1. manganese nickel arsenide (MnNiAs) in Pnma, no. 62: DFT-r2SCAN bulk modulus 125 GPa
2. strontium sulfoapatite (Sr<sub>10</sub>(PO<sub>4</sub>)<sub>6</sub>S), mobile electrons: HSE06+SOC Seebeck coefficient at 600 K (doping 1e+18 per cm³) -568 μV/K, Seebeck coefficient at 600 K (doping 1e+19 per cm³) -371 μV/K, Seebeck coefficient at 600 K (doping 1e+20 per cm³) -187 μV/K, Seebeck coefficient at 600 K (doping 1e+21 per cm³) -50 μV/K
3. silver zinc gallium selenide (AgZn<sub>2</sub>GaSe<sub>4</sub>) in Pm, no. 6, absolute temperature 300 K: DFT-r2SCAN lattice thermal conductivity 1.5 W/(m K), isotopically pure lattice thermal conductivity 1.6 W/(m K), lattice thermal conductivity in 100 nm grains 1.2 W/(m K), lattice thermal diffusivity 0.93 mm²/s, isochoric heat capacity 1.65 MJ/(m³ K), heat capacity weighted anharmonic linewidth percent of frequency 3.8
4. Cd4TeS3 in R3m, holes: r2SCAN+SOC (remark: The undoped crystal's own electrons and holes change the coefficient by 10 μV/K or more up to 10¹⁹ per cm³ at 300 K, up to 10¹⁹ at 600 K and up to 10²⁰ at 900 K, and the second set's often at heavier doping and lower temperature too. Those values, of which some even have their sign reversed, hang on the gap, and on giving electrons and holes the same relaxation time. r2SCAN usually makes a gap too narrow. HSE06 gives these bands a gap of 0.37 eV) highest power factor over relaxation time (300 K) 3.0 ×10¹⁰ W/(m K² s), highest power factor over relaxation time (600 K) 4.5 ×10¹⁰ W/(m K² s), highest power factor over relaxation time (900 K) 7.7 ×10¹⁰ W/(m K² s)
5. Ba2Ga2Sn3 in C2/m: DFT-r2SCAN field gradient Vzz (Ba) 2.54 ×10²¹ V/m², field gradient's asymmetry (Ba) 0.86, quadrupole coupling size (Ba) 14.5 MHz, highest NQR line (Ba) 8.08 MHz, field gradient Vzz (Ga) 6.26 ×10²¹ V/m², field gradient's asymmetry (Ga) 0.10
6. half-Heusler HfPdSn: DFT-r2SCAN static dielectric constant 21.3
7. Ca<sub>2</sub>GeB<sub>2</sub>O<sub>7</sub> in P-42<sub>1</sub>m, no. 113, absolute temperature 600 K: DFT-r2SCAN lattice thermal conductivity 3.7 W/(m K), isotopically pure lattice thermal conductivity 3.8 W/(m K), lattice thermal conductivity in 100 nm grains 3.0 W/(m K), lattice thermal diffusivity 1.1 mm²/s, isochoric heat capacity 3.41 MJ/(m³ K), heat capacity weighted anharmonic linewidth percent of frequency 4.0
8. intermetallic Ca<sub>2</sub>Rh in C2/m, no. 12: DFT-r2SCAN nearest neighbours (Rh–Rh) 2.64 Å, nearest neighbours (Ca–Rh) 2.84 Å
9. BaLa2Mn2O7 in I4/mmm: r2SCAN+U colour CIELAB (L*) 36, colour CIELAB (a*) 6, colour CIELAB (b*) 0.00, colour CIELAB (C*) 6
10. Y4Pd3Pt in Pm: DFT-r2SCAN mean Bader charge (Y) 1.67 e, mean Bader charge (Pd) -1.57 e, mean Bader charge (Pt) -1.96 e
11. Os<sub>6</sub>BSi<sub>2</sub> in P-62m, no. 189, in the unit cell of Fe<sub>6</sub>BSi<sub>2</sub>: PBEsol+SOC density of states within about 0.2 eV of the Fermi level 0.635 states/eV per atom
12. amorphous SiLaBO<sub>x</sub>N<sub>y</sub> (Si:La:B = 71:21:8, O:N = 33:67): r2SCAN+rVV10 (remark: a learned potential made the glass) longitudinal speed of sound 6.87 km/s, transverse speed of sound 3.83 km/s
13. intermetallic Fe<sub>4</sub>Au in I4/m, no. 87: DFT-r2SCAN states at Fermi level with spin-orbit coupling 0.57 per eV per atom
14. Y<sub>5</sub>CSe<sub>4</sub> in I4/mmm, no. 139: DFT-r2SCAN states at the Fermi level per eV per atom of its element (Y 4d) 0.58, states at the Fermi level per eV per atom of its element (C 2p) 0.095, states at the Fermi level per eV per atom of its element (Se 4p) 0.061
15. strontium tin phosphide (Sr<sub>5</sub>Sn<sub>2</sub>P<sub>6</sub>) in Pbam, no. 55: r2SCAN+rVV10 isochoric specific heat at 298 K 0.352 J/(g K)
16. Sr2YMn3O8 in P4/mmm: DFT-HSE06 calculated band gap 0.00 eV